Formula & Space group & System & Theory & Remark & Unpaired electrons (charge +1) & Unpaired electrons (charge -2) & Unpaired electrons (charge -3) \\
\hline
InGaAlSb$_{3}$ & Imm2 & missing In atom & r²SCAN+rVV10 with HSE06 band edges & further charges may be stable & 0.00 & 1 & 0.00 \\